* tetragonal BeAlGeN₃ (space group No. 113): HSEsol calculated Eg^dir 3.99 eV, calculated band gap including spin-orbit coupling 3.97 eV, ρ 4.41 g/cm^3, energy relative to competing phases 55 meV per atom
* triclinic C₆H₃O₃NI₂ (space group No. 2): r2SCAN+rVV10 G 7.7 GPa, modulus of elasticity 19.6 GPa, Poisson's ratio σ 0.27, ρ 3.08 g/cm^3, B 12.1 GPa, universal elastic anisotropy index 7.0
* orthorhombic lithium iron phosphate (space group No. 62), calculated at 300 K: r2SCAN+U frequency at which the normalised accumulated lattice thermal conductivity for 100 nm crystallites reaches 50% 93 cm-1, frequency at which the normalised accumulated lattice thermal conductivity for 100 nm crystallites reaches 90% 233 cm-1
* Fr2LiRh3F12 (space group R-3m): r²SCAN Vzz at the Fr nucleus 3.35 ×10²¹ V/m², EFG asymmetry (Fr) 0.00, Vzz at the Li nucleus -0.036 ×10²¹ V/m², EFG asymmetry (Li) 0.00, Li quadrupolar coupling constant CQ (absolute value) 0.035 MHz, highest zero-field quadrupole resonance frequency of the Li nuclei 0.018 MHz